Calculated properties

At the HSE06 hybrid DFT level, SbScY (No. 129) shows an elastic constant C33 of 163.8 GPa, an elastic constant C44 of 43.24 GPa, a Poisson's ratio (Hill average) of 0.237, a longitudinal speed of sound in a polycrystal of 5.002 km/s, a transverse speed of sound in a polycrystal of 2.938 km/s and an elastic Debye temperature of 329.6 K.